Simulation summary

Calculations on monoclinic Lu2C3N6 (C2/m) with DFT (LDA) yield a cell volume V of 251.0 Å³, a number of formula units Z of 2 and a volume per atom of 11.41 Å³.

Calculations on triclinic RbAuSe2O8 (P-1) with DFT-PBEsol yield a volume of the unit cell of 200.0 Å³ and a number of formula units Z of 1.

With rigid-ion Morse (force field), we obtain for CoZnO2 (Cm) a cell volume V (Z = 2) of 94.60 Å³ and a volume per atom of 11.82 Å³.

With DFT-PBEsol, we obtain for trigonal CsScMnBr6 (P312) a volume of the unit cell (Z = 1) of 326.9 Å³.

Calculations on matlockite PbFCl with MACE-MPA-0 (machine-learned potential) yield a volume of the unit cell (6 atoms) of 127.8 Å³.

Calculations on orthorhombic V5Pd (Cmmm) with MACE-MPA-0 (machine-learned potential) yield a unit-cell volume of 163.2 Å³ and a number of formula units Z of 2.

Calculations on orthorhombic tin(II) phosphite (SnHPO3) (Cmce) with DFT-r2SCAN yield a unit cell volume (Z = 8) of 775.2 Å³.

With r2SCAN+rVV10, we obtain for Cs2SrCl4 (I4/mmm) a cell volume V (Z = 2) of 439.5 Å³.

Calculations on tetragonal Ca2AlTaO6 (I4/m) with MACE-MPA-0 (machine-learned potential) yield a volume of the conventional unit cell of 229.5 Å³ and a number of atoms in the cell of 20.

Calculations on cubic Fe2MnSi (Fm-3m) with optB88-vdW yield a cell volume of 174.6 Å³ and a number of atoms in the cell of 16.

Calculations on SrPd4As2 (Cmmm) with DFT-r2SCAN yield a volume of the unit cell of 260.7 Å³, a number of formula units Z of 2 and a volume per atom of 18.62 Å³.

Calculations on SbBr3 (Pnma) with r2SCAN+rVV10 yield a unit-cell volume of 531.8 Å³ and a number of formula units Z of 4.

With DFT-PBEsol, we obtain for NbMnB3 (Cmcm) a cell volume V of 174.6 Å³ and a number of atoms in the cell of 20.

With DFT-r2SCAN, we obtain for orthorhombic PbBi3O7 (C2221) a unit-cell volume (Z = 4) of 673.2 Å³ and a volume per atom of 15.30 Å³.

With DFT-r2SCAN, we obtain for NaLiPdF6 (P312) a volume of the unit cell of 111.9 Å³ and a number of formula units Z of 1.

Calculations on Y6Rh2Al5GaGe4 (Amm2) with SevenNet-l3i5 (machine-learned potential) yield a unit-cell volume of 709.2 Å³, a number of atoms in the cell of 36 and a volume per atom of 19.70 Å³.

Calculations on InAlTe2 (C2/m) with DFT (LDA) yield a conventional cell volume of 553.4 Å³ and a number of atoms in the cell of 16.

With GFN1-xTB (tight binding), we obtain for B1 indium nitride a unit cell volume of 114.8 Å³ and a number of formula units Z of 4.

Calculations on C15 ZrCr2 (Fd-3m) with DFT-HSE06 yield a cell volume (Z = 8) of 352.6 Å³.

Calculations on Ti7Mn2 (C2/m) with SevenNet-l3i5 (machine-learned potential) yield a conventional cell volume of 273.8 Å³ and a number of formula units Z of 2.

With DFT-PBE, we obtain for monoclinic Be4P2O5F8 (C2) a cell volume V of 780.1 Å³, a number of atoms in the cell of 38 and a volume per atom of 20.53 Å³.

Calculations on trigonal HfSn3S6Te2 (P3m1) with HSE06+D3(BJ) yield a unit-cell volume (Z = 1) of 281.1 Å³.

With r2SCAN+rVV10, we obtain for orthorhombic CsNa2Sb (Pmmn) a unit cell volume of 304.2 Å³ and a number of atoms in the cell of 8.

Calculations on hexagonal yttrium manganite (P63cm) with DFT-r2SCAN yield a unit cell volume of 370.5 Å³, a number of atoms in the cell of 30 and a volume per atom of 12.35 Å³.